Calculated properties

HSE06 hybrid DFT predicts that O-site Si (SiO) in O0.625Al0.25Hf0.125 glass (mean of the individual site values) (remark: this method missed its lab check; a learned potential made the glass) has a vertical trap level above the valence band edge for q = +1 → +2 of 2.13 eV, a vertical CTL (+1 → +2) depth from the CBM of 3.60 eV, a vertical trap level above the valence band edge for q = +1 → 0 of 5.00 eV, a vertical CTL (+1 → 0) depth from the CBM of 0.73 eV, a vertical trap level above the valence band edge for q = 0 → +1 of 2.45 eV and a vertical CTL (0 → +1) depth from the CBM of 3.28 eV. r2SCAN+U gives Ba3Fe2TiO9 (P-3m1) an electronic density of states at the Fermi level N(E_F) of 0.17 per eV per atom. HSE06 hybrid DFT gives VCa2N3 (C2/c, No. 15) (lattice fixed to that of Ca2NbN3) a theoretical band gap E_g of 1.40 eV. r2SCAN meta-GGA gives Zr2Ta3Mo (R-3m) a 4d orbital population per Zr atom (occupied states) of 2.9, a centre of gravity of the occupied Zr 4d states with respect to the Fermi energy of -1.20 eV, a 5d orbital population per Ta atom (occupied states) of 4.0, a centre of gravity of the occupied Ta 5d states with respect to the Fermi energy of -1.60 eV, a 4d orbital population per Mo atom (occupied states) of 5.5 and a centre of gravity of the occupied Mo 4d states with respect to the Fermi energy of -1.76 eV. r2SCAN meta-GGA gives the (110) face of strontium magnesium tungstate (Sr2MgWO6) (I4/m, No. 87) an E_surf of 1.32 J/m². r2SCAN meta-GGA predicts that SrBa2B6O12 (R-3c, No. 167) has an energy above the convex hull of 2 meV/atom, an atomization energy per atom of 6.58 eV/atom and a D_calc of 3.69 g cm⁻³. r2SCAN meta-GGA gives InHgCsCl6 (P312, No. 149) a formation energy from the elements of -1.42 eV/atom. r2SCAN+rVV10 predicts that CsCl-type thallium chloride has a bulk modulus divided by modulus of rigidity of 2.40, a longitudinal wave speed c_L of 2.61 km s⁻¹, a S-wave velocity V_S of 1.35 km s⁻¹, a Debye velocity of 1.51 km s⁻¹, a Debye characteristic temperature of 149 K and a minimum phonon thermal conductivity of 0.33 W/(m·K). When it is measured, the longitudinal speed of sound is 2.276 km/s (CsCl type, 300 K, Hill average from single-crystal constants, ultrasonic pulse), the transverse speed of sound is 1.159 km/s (CsCl type, 298 K, Hill average from single-crystal constants, ultrasonic pulse) and the Debye temperature is 125 K (from elastic constants). r2SCAN meta-GGA gives a substitutionally disordered alloy of LuxBi1−xVO4 (x = 0.25) (I41/a, No. 88) an average volume per atom of 12.3 Å³/atom. r2SCAN meta-GGA predicts that IrRhFe14 (P4/mmm, No. 123) has an average volume per atom of 12.2 Å³/atom. r2SCAN+rVV10 gives Th5GeSb4 (I4/m, No. 87) a mean Bader basin volume V_Bader of Th of 25.5 Å3, a mean Bader basin volume V_Bader of Ge of 33.0 Å3 and a mean Bader basin volume V_Bader of Sb of 38.0 Å3. r2SCAN+rVV10 predicts that PtSb2S4 (Pnma) has an average volume per atom of 23.3 Å³/atom. r2SCAN+rVV10 gives arsenic nitride (AsN) (Cm, No. 8) a shear modulus of 10.0 GPa, a tensile modulus of 24.7 GPa, a Poisson ratio of 0.24, a D_calc of 3.14 g cm⁻³, a bulk modulus B of 8.7 GPa and a universal anisotropic index of 17. r2SCAN meta-GGA gives YTi4Co5 (P4/mmm) an interband ε_2 at 3 eV of 24 and an interband ε_2 at 5 eV of 9.1. r2SCAN meta-GGA predicts that Ga2RuCa2 (Immm, No. 71) has a 4d orbital population per Ru atom (occupied states) of 7.7, a centre of gravity of the occupied Ru 4d states with respect to the Fermi energy of -1.64 eV, a 4s orbital population per Ga atom (occupied states) of 1.4, a centre of gravity of the occupied Ga 4s states with respect to the Fermi energy of -6.30 eV, a 4p orbital population per Ga atom (occupied states) of 2.5 and a centre of gravity of the occupied Ga 4p states with respect to the Fermi energy of -2.19 eV. r2SCAN meta-GGA gives PdRuNi2 (P4/mmm, No. 123) a plasma frequency ω_p of 5.56 eV, a root mean square (RMS) electron velocity on the Fermi surface of 4.32 ×10⁵ m/s, a ρλ of 7.50 ×10⁻¹⁶ Ω m², a plasma frequency along the direction where it is lowest of 4.60 eV, a largest principal plasma frequency of 5.98 eV and a resistivity–mean free path product along the best axis of 6.44 ×10⁻¹⁶ Ω m².